{"formula": "Cs1 Ni1 Np1 Se3", "sg": "P21/m, #11", "xc": "r²SCAN+rVV10", "number of 5p electrons per cesium atom in filled states": 6.0, "E_F-referenced center of mass of the occupied Cs 5p partial DOS [eV]": -8.86, "number of 3d electrons per nickel atom in filled states": 8.7, "E_F-referenced center of mass of the occupied Ni 3d partial DOS [eV]": -2.16, "number of 6d electrons per neptunium atom in filled states": 2.2, "number of 5f electrons per neptunium atom in filled states": 4.1}
{"formula": "Mg7Ga5Sn", "sg": "Imm2", "xc": "r2SCAN", "number of 5p electrons per tin atom in filled states": 3.0, "E_F-referenced center of mass of the occupied Sn 5p partial DOS [eV]": -2.73}
{"formula": "TlPuO4", "sg": "P21/c", "xc": "r²SCAN+U", "number of 6s electrons per thallium atom in filled states": 1.8, "band center ε_6s − E_VBM of occupied Tl states [eV]": -2.38, "number of 6p electrons per thallium atom in filled states": 0.4, "band center ε_6p − E_VBM of occupied Tl states [eV]": -3.01, "number of 6d electrons per plutonium atom in filled states": 1.7, "band center ε_6d − E_VBM of occupied Pu states [eV]": -3.44}
{"formula": "Rb3InTh2Te6", "sg": "C2/m", "xc": "r²SCAN+rVV10", "number of 4p electrons per rubidium atom in filled states": 6.0, "band center ε_4p − E_VBM of occupied Rb states [eV]": -11.85, "number of 5s electrons per indium atom in filled states": 1.9, "band center ε_5s − E_VBM of occupied In states [eV]": -3.16, "number of 5p electrons per indium atom in filled states": 1.2, "number of 6d electrons per thorium atom in filled states": 2.4}
{"formula": "Ga2 Hf6 Pd1", "sg": "P-62m, #189", "xc": "r2SCAN", "number of 4p electrons per gallium atom in filled states": 2.5, "E_F-referenced center of mass of the occupied Ga 4p partial DOS [eV]": -2.40}
{"formula": "Co1 Lu1 O2", "sg": "R-3m, #166", "xc": "r²SCAN+U", "number of 2p electrons per oxygen atom in filled states": 5.0, "band center ε_2p − E_VBM of occupied O states [eV]": -5.10}
{"formula": "C9H24Ga2N2", "sg": "P2/c, #13", "xc": "r²SCAN+rVV10", "number of 2p electrons per nitrogen atom in filled states": 3.2, "band center ε_2p − E_VBM of occupied N states [eV]": -4.48, "number of 1s electrons per hydrogen atom in filled states": 0.7, "band center ε_1s − E_VBM of occupied H states [eV]": -5.14, "number of 4s electrons per gallium atom in filled states": 0.9, "band center ε_4s − E_VBM of occupied Ga states [eV]": -4.87}
{"formula": "Mo1 O9 Sc2 Sr3", "sg": "C2/m, #12", "xc": "r2SCAN", "number of 3d electrons per scandium atom in filled states": 1.3, "band center ε_3d − E_VBM of occupied Sc states [eV]": -2.22, "number of 4d electrons per molybdenum atom in filled states": 3.3, "band center ε_4d − E_VBM of occupied Mo states [eV]": -4.64, "number of 2p electrons per oxygen atom in filled states": 5.0, "band center ε_2p − E_VBM of occupied O states [eV]": -2.00}
{"formula": "La1 Ru1 Y2", "sg": "Cmcm, #63", "xc": "r2SCAN", "number of 5d electrons per lanthanum atom in filled states": 2.4, "E_F-referenced center of mass of the occupied La 5d partial DOS [eV]": -1.74, "number of 4f electrons per lanthanum atom in filled states": 0.2, "E_F-referenced center of mass of the occupied La 4f partial DOS [eV]": -1.66, "number of 4d electrons per yttrium atom in filled states": 1.9, "E_F-referenced center of mass of the occupied Y 4d partial DOS [eV]": -1.56}
{"formula": "La7Fe2Bi3", "sg": "Cmmm", "xc": "r²SCAN+rVV10", "number of 6s electrons per bismuth atom in filled states": 1.6, "E_F-referenced center of mass of the occupied Bi 6s partial DOS [eV]": -10.81, "number of 6p electrons per bismuth atom in filled states": 3.7, "E_F-referenced center of mass of the occupied Bi 6p partial DOS [eV]": -2.39}
{"formula": "OsBrCl3", "sg": "P21/c", "xc": "r²SCAN+rVV10", "number of 5d electrons per osmium atom in filled states": 6.2, "band center ε_5d − E_VBM of occupied Os states [eV]": -3.00, "number of 4p electrons per bromine atom in filled states": 5.2, "band center ε_4p − E_VBM of occupied Br states [eV]": -2.17, "number of 3p electrons per chlorine atom in filled states": 5.2, "band center ε_3p − E_VBM of occupied Cl states [eV]": -3.61}
{"formula": "La3PtIn11", "sg": "P4/mmm", "xc": "r2SCAN", "number of 5s electrons per indium atom in filled states": 1.1, "E_F-referenced center of mass of the occupied In 5s partial DOS [eV]": -5.36, "number of 5p electrons per indium atom in filled states": 1.8, "E_F-referenced center of mass of the occupied In 5p partial DOS [eV]": -2.83}
{"formula": "Ca13 Pt2", "sg": "P-1, #2", "xc": "r2SCAN", "number of 5d electrons per platinum atom in filled states": 9.6, "E_F-referenced center of mass of the occupied Pt 5d partial DOS [eV]": -3.39}
{"formula": "Cu9 In2 Y1", "sg": "R-3m, #166", "xc": "r2SCAN", "number of 4d electrons per yttrium atom in filled states": 2.3, "E_F-referenced center of mass of the occupied Y 4d partial DOS [eV]": -2.87, "number of 3d electrons per copper atom in filled states": 9.8, "E_F-referenced center of mass of the occupied Cu 3d partial DOS [eV]": -3.17, "number of 5s electrons per indium atom in filled states": 1.2, "E_F-referenced center of mass of the occupied In 5s partial DOS [eV]": -5.87}
{"formula": "YO2", "sg": "P-1", "xc": "r2SCAN", "number of 4d electrons per yttrium atom in filled states": 1.2, "band center ε_4d − E_VBM of occupied Y states [eV]": -2.07, "number of 2p electrons per oxygen atom in filled states": 4.7, "band center ε_2p − E_VBM of occupied O states [eV]": -2.07}
{"formula": "Br2 Cs2 Ge1 I2", "sg": "I4/mmm, #139", "xc": "r²SCAN+rVV10", "number of 5p electrons per cesium atom in filled states": 6.0, "band center ε_5p − E_VBM of occupied Cs states [eV]": -8.60, "number of 4s electrons per germanium atom in filled states": 1.9, "band center ε_4s − E_VBM of occupied Ge states [eV]": -7.15, "number of 4p electrons per germanium atom in filled states": 1.9, "number of 5p electrons per iodine atom in filled states": 5.3}
{"formula": "Cl6 Cs2 Na1 Rh1", "sg": "Fm-3m, #225", "xc": "r²SCAN+rVV10", "number of 5p electrons per cesium atom in filled states": 6.0, "band center ε_5p − E_VBM of occupied Cs states [eV]": -6.48, "number of 4d electrons per rhodium atom in filled states": 7.6, "band center ε_4d − E_VBM of occupied Rh states [eV]": -1.95, "number of 3p electrons per chlorine atom in filled states": 5.6, "band center ε_3p − E_VBM of occupied Cl states [eV]": -2.22}
{"formula": "H6 In1 K1 Ru1", "sg": "P312, #149", "xc": "r2SCAN", "number of 3p electrons per potassium atom in filled states": 6.0, "band center ε_3p − E_VBM of occupied K states [eV]": -13.51, "number of 4d electrons per ruthenium atom in filled states": 7.5, "band center ε_4d − E_VBM of occupied Ru states [eV]": -1.36, "number of 5s electrons per indium atom in filled states": 1.0, "band center ε_5s − E_VBM of occupied In states [eV]": -5.19}
{"formula": "LaCe2UO8", "sg": "Pmmm", "xc": "r²SCAN+U", "number of 4f electrons per cerium atom in filled states": 0.8, "band center ε_4f − E_VBM of occupied Ce states [eV]": -2.39, "number of 6d electrons per uranium atom in filled states": 1.5, "band center ε_6d − E_VBM of occupied U states [eV]": -4.42, "number of 5f electrons per uranium atom in filled states": 2.5, "band center ε_5f − E_VBM of occupied U states [eV]": -1.96}
{"formula": "B2 Rh2 Sc1", "sg": "I4/mmm, #139", "xc": "r2SCAN", "number of 3d electrons per scandium atom in filled states": 1.7, "E_F-referenced center of mass of the occupied Sc 3d partial DOS [eV]": -2.81, "number of 4d electrons per rhodium atom in filled states": 8.2, "E_F-referenced center of mass of the occupied Rh 4d partial DOS [eV]": -3.44, "number of 2p electrons per boron atom in filled states": 2.5, "E_F-referenced center of mass of the occupied B 2p partial DOS [eV]": -4.01}
{"formula": "Ba1 S3 Zr1", "sg": "C2/m, #12", "xc": "r²SCAN+rVV10", "number of 5p electrons per barium atom in filled states": 6.0, "band center ε_5p − E_VBM of occupied Ba states [eV]": -12.63, "number of 4d electrons per zirconium atom in filled states": 2.7, "number of 3p electrons per sulfur atom in filled states": 4.9, "band center ε_3p − E_VBM of occupied S states [eV]": -2.17}
{"formula": "Ca1 In2 Mg1", "sg": "P4/mmm, #123", "xc": "r2SCAN", "number of 5s electrons per indium atom in filled states": 1.5, "E_F-referenced center of mass of the occupied In 5s partial DOS [eV]": -5.39, "number of 5p electrons per indium atom in filled states": 2.8, "E_F-referenced center of mass of the occupied In 5p partial DOS [eV]": -2.37}
{"formula": "Cl7 Mo2 O2 Tl1", "sg": "P-1, #2", "xc": "r²SCAN+U+rVV10", "number of 2p electrons per oxygen atom in filled states": 4.3, "band center ε_2p − E_VBM of occupied O states [eV]": -4.04, "number of 3p electrons per chlorine atom in filled states": 5.4, "band center ε_3p − E_VBM of occupied Cl states [eV]": -2.22}
{"formula": "Sr2Ag2In", "sg": "C2/m", "xc": "r2SCAN", "number of 4d electrons per silver atom in filled states": 9.9, "E_F-referenced center of mass of the occupied Ag 4d partial DOS [eV]": -4.98, "number of 5s electrons per indium atom in filled states": 1.6, "E_F-referenced center of mass of the occupied In 5s partial DOS [eV]": -5.30, "number of 5p electrons per indium atom in filled states": 2.8, "E_F-referenced center of mass of the occupied In 5p partial DOS [eV]": -1.90}
{"formula": "La2 Ni1 Pt1 Si4", "sg": "Amm2, #38", "xc": "r2SCAN", "number of 5d electrons per platinum atom in filled states": 8.9, "E_F-referenced center of mass of the occupied Pt 5d partial DOS [eV]": -4.36, "number of 3p electrons per silicon atom in filled states": 2.8, "E_F-referenced center of mass of the occupied Si 3p partial DOS [eV]": -3.70}
{"formula": "C14H14BrF3O2", "sg": "P-1, #2", "xc": "r²SCAN+rVV10", "number of 2p electrons per carbon atom in filled states": 2.7, "band center ε_2p − E_VBM of occupied C states [eV]": -5.14, "number of 1s electrons per hydrogen atom in filled states": 0.7, "band center ε_1s − E_VBM of occupied H states [eV]": -5.66, "number of 2p electrons per oxygen atom in filled states": 4.5, "band center ε_2p − E_VBM of occupied O states [eV]": -4.52}
{"formula": "Au1 In2 La3", "sg": "P4/mmm, #123", "xc": "r2SCAN", "number of 5s electrons per indium atom in filled states": 1.2, "E_F-referenced center of mass of the occupied In 5s partial DOS [eV]": -5.26, "number of 5p electrons per indium atom in filled states": 2.0, "E_F-referenced center of mass of the occupied In 5p partial DOS [eV]": -1.38}
{"formula": "Ga1 Mn3 Zr2", "sg": "P63/mmc, #194", "xc": "r2SCAN", "number of 4p electrons per gallium atom in filled states": 2.9, "E_F-referenced center of mass of the occupied Ga 4p partial DOS [eV]": -2.68}
{"formula": "Cu1 Ir1 La2 Pd1", "sg": "P4/nmm, #129", "xc": "r2SCAN", "number of 4d electrons per palladium atom in filled states": 9.3, "E_F-referenced center of mass of the occupied Pd 4d partial DOS [eV]": -3.09, "number of 3d electrons per copper atom in filled states": 9.8, "E_F-referenced center of mass of the occupied Cu 3d partial DOS [eV]": -2.59}
{"formula": "Cl6 K1 Pm1 Sr1", "sg": "P-31c, #163", "xc": "r²SCAN+rVV10", "number of 3p electrons per potassium atom in filled states": 6.0, "band center ε_3p − E_VBM of occupied K states [eV]": -10.82, "number of 5d electrons per promethium atom in filled states": 1.6, "number of 3p electrons per chlorine atom in filled states": 5.6, "band center ε_3p − E_VBM of occupied Cl states [eV]": -0.92}
{"formula": "B2 Ba2 Mg1 O6", "sg": "R-3m, #166", "xc": "r2SCAN", "number of 5p electrons per barium atom in filled states": 5.9, "band center ε_5p − E_VBM of occupied Ba states [eV]": -10.67, "number of 2p electrons per boron atom in filled states": 1.1, "band center ε_2p − E_VBM of occupied B states [eV]": -4.17, "number of 2p electrons per oxygen atom in filled states": 5.2, "band center ε_2p − E_VBM of occupied O states [eV]": -2.51}
{"formula": "Ca1 Ge1 O5 Pb1", "sg": "C2/c, #15", "xc": "r2SCAN", "number of 6s electrons per lead atom in filled states": 0.9, "band center ε_6s − E_VBM of occupied Pb states [eV]": -6.87, "number of 6p electrons per lead atom in filled states": 0.9, "band center ε_6p − E_VBM of occupied Pb states [eV]": -3.32, "number of 4s electrons per germanium atom in filled states": 0.6, "band center ε_4s − E_VBM of occupied Ge states [eV]": -6.49}